Within MACE-MPA-0 (machine-learned potential), tetragonal Ba5Sb2OSe (space group P4/mmm) is found to have a cell volume of 342.4 Å³ and a number of atoms in the cell of 9.
Within r²SCAN+rVV10, monoclinic NbZrTe4 (space group C2/m) is found to have a unit-cell volume of 346.6 Å³ and a number of formula units Z of 2.
trigonal TiCs2F6 (space group P-3m1) was studied in PET-MAD-S 1.6 (machine-learned potential), where its unit cell volume (9 atoms) equals 164.2 Å³.
orthorhombic HgCdMgS3 (space group C2221) was studied in DFT (PBEsol), where its unit-cell volume equals 581.2 Å³ and its number of atoms in the cell equals 24.
hexagonal La3CSb (space group P63/mmc) was studied in r²SCAN+rVV10, where its unit cell volume equals 270.0 Å³ and its number of formula units Z equals 2.
Within rev-vdW-DF2, rhombohedral Pt6Te3Se (space group R3) is found to have a unit cell volume (hexagonal axes, 30 atoms) of 623.6 Å³.
Within r²SCAN+rVV10, monoclinic CeSeSI2 (space group C2/m) is found to have a unit cell volume (20 atoms) of 709.0 Å³ and a volume per atom of 35.45 Å³.
Within MACE-MPA-0+D3(BJ) (machine-learned potential), BaSrTi2O6 (space group Pmm2) is found to have a unit cell volume of 125.2 Å³, a number of atoms in the cell of 10 and a volume per atom of 12.52 Å³.
Within hybrid DFT (HSE06), anti-rutile Ti2N is found to have a volume of the conventional unit cell (Z = 2) of 72.41 Å³.
Within DFT (PBE), hexagonal Cu3Fe4Ho4Li (space group P63mc) is found to have a unit cell volume of 431.3 Å³ and a number of atoms in the cell of 24.
Within PBE+U, tetragonal Ni2GdTbB8 (space group I4/mmm) is found to have a unit-cell volume of 488.2 Å³, a number of formula units Z of 4 and a volume per atom of 10.17 Å³.
Within DFT (LDA), W2N3 (space group P63/mmc) is found to have a unit-cell volume of 107.3 Å³ and a number of atoms in the cell of 10.
tetragonal SnCdCu2O4 (space group P4mm) was studied in MACE-MPA-0 (machine-learned potential), where its unit cell volume equals 123.3 Å³, its number of formula units Z equals 1 and its volume per atom equals 15.42 Å³.
Within optB86b-vdW, ZrSe4I (space group Cmc21) is found to have a cell volume of 693.6 Å³ and a number of atoms in the cell of 24.
Within DFT (r2SCAN), tetragonal ThAc2CaAs4 (space group P4/mmm) is found to have a conventional cell volume of 243.3 Å³ and a number of atoms in the cell of 8.
W was studied in WC, where its cell volume V equals 31.68 Å³ and its number of atoms in the cell equals 2.